Calculated properties

[DFT-HSE06] monoclinic La2GaAlO6 (space group P21/c, #14): heat of formation = -3.11 eV per atom
[DFT-HSE06] C32H20Co2N2O8 (space group C2/m): calculated Eg (1L) = 2.85 eV
[DFT-r2SCAN] orthorhombic Sc6Ni2In (space group Immm, #71): elastic shear modulus = 32.3 GPa, Young's modulus E = 84.9 GPa, Poisson ratio (ν) = 0.32, density ρ = 4.52 g/cm^3, bulk modulus B = 76.5 GPa, universal anisotropy index A^U = 0.28
[DFT-r2SCAN] hafnium oxide, vacancy-assisted diffusion of substitutional Al on Hf sites, monoclinic, q=-5 (remark: The guest and the vacancy have formal charges of one sign, so they may repel, and be kept together only by the definition; this method missed its lab check): activation energy for migration along [0 0 1] = 2.05 eV
[r2SCAN with HSE06 band edges] AlN(10-10) with a NiB overlayer (remark: this method failed its lab check): electron barrier height = 2.62 eV, hole barrier height = 2.98 eV
[r2SCAN with spin–orbit coupling] monoclinic lead metavanadate (space group C2/m, #12), p-type carriers: (S²σ/τ)_max at T = 300 K = 9.3 ×10¹⁰ W/(m K² s), (S²σ/τ)_max at T = 600 K = 15 ×10¹⁰ W/(m K² s), (S²σ/τ)_max at T = 900 K = 19 ×10¹⁰ W/(m K² s)
[DFT-r2SCAN] cubic Sr2AlOsO6 (space group Fm-3m, #225): density ρ = 7.05 g/cm^3, decomposition energy (negative if stable) = -49 meV atom⁻¹, cohesive energy = 5.86 eV per atom
[DFT-HSE06] fergusonite lutetium niobate (space group C2/c, #15), point defect Ti_Nb (remark: further charges may be stable): (−1/+1) thermodynamic transition level above the valence band edge = 0.96 eV, (−1/+1) thermodynamic transition level below the conduction band edge = 4.27 eV
[r2SCAN+rVV10] orthorhombic Cs2TlCl5 (space group Pnma, #62): Tl–Cl nearest-neighbor distance = 2.51 angstrom, Cs–Cl nearest-neighbor distance = 3.51 angstrom
[DFT-r2SCAN] rhombohedral Hf12TiN7 (space group R-3, #148): 5d-projected local density of states at the Fermi level per eV per hafnium atom = 0.76, 3d-projected local density of states at the Fermi level per eV per titanium atom = 0.45, 2p-projected local density of states at the Fermi level per eV per nitrogen atom = 0.098
[r2SCAN+rVV10] triclinic C9H14Br5Cu2N (space group P-1, #2): stiffness coefficient c24 = -1.2 GPa, stiffness coefficient c25 = -1.0 GPa, stiffness coefficient c26 = -0.8 GPa, stiffness coefficient c34 = -2.4 GPa, stiffness coefficient c35 = -0.1 GPa, stiffness coefficient c36 = -0.7 GPa
[DFT-HSE06] Ti6InBi (space group P-6m2): density of states within about 0.4 eV of the Fermi energy = 0.830 states/eV per atom, highest Γ-point phonon frequency of the simulation cell = 274.9 cm⁻¹